First-principles data

We ran r²SCAN on Hg2 O7 Ta2 (Fd-3m) and found that its cell volume is 1152 Å³ and its number of formula units Z is 8.
When alpha-B (R-3m) is calculated with PBEsol, the cell volume (hexagonal axes) is 257.7 Å³ and the number of atoms in the cell is 36.
When EuAm3V4O16 (P-4m2) is calculated with r²SCAN, the cell volume is 340.1 Å³, the number of formula units Z is 1 and the volume per atom is 14.17 Å³.
When Ag2 Ca4 La1 (P2_1/m) is calculated with r²SCAN, the cell volume is 462.1 Å³, the number of formula units Z is 2 and the volume per atom is 33.01 Å³.